Formula	Space group	Method	Mean distance d_avg of the 6 nearest atoms from the Cu site [angstrom]
Co3CuSe4S4	C2/m	r2SCAN+rVV10	2.388